crystal  space group  theory  remark  ratio of κ$_{ph}$ along the most conductive direction to that along the least conductive (300 K, Boltzmann equation, r²SCAN+U)  κ$_{lat}$ along the lowest-conductivity axis (T = 300 K, BTE, r²SCAN+U) [W/(m K)]  r2SCAN+U BTE lattice thermal conductivity κ$_{lat}$ at 300 K, averaged over x, y and z [W/(m K)]  r2SCAN+U direction-averaged lattice thermal conductivity κ$_L$ for 20 nm grains at 300 K [W/(m K)]  experiment
MnO$_2$  I4/m  Boltzmann equation in r2SCAN+U  without scattering by spins  3.08  36.41  61.61  12.06  thermal conductivity 0.65 W/(m K) (α, 300 K, n-type, hydrothermally synthesized sample)